Simulation summary

Compound & Symmetry & Theory & Spin polarization at E$_{F}$ [%] \\
\hline
Ca$_{3}$NTe & Pm$\bar{3}$m, no. 221 & DFT (r2SCAN) & 1 \\